| formula | space group | method | MLIP ratio of the top to the bottom of the first phonon gap (1 if gapless) | MLIP zero-point energy E_ZPE [meV/atom] | MLIP vibrational entropy S_vib at 298 K [J/(mol K)] |
|---|---|---|---|---|---|
| Al2Se2S | Cc, #9 | a learned potential, harmonic, on a structure that the potential relaxed and DFT didn't | 1.2 | 44.5 | 142.0 |
| RaAg2Au4 | Pnnm | PET-MAD, harmonic, on a structure that the potential relaxed and DFT didn't | 1 | 14.4 | 371.0 |
| RbLaSi2Te2O12 | P312, #149 | a learned potential, harmonic, on a structure that the potential relaxed and DFT didn't | 1.07 | 81.9 | 301 |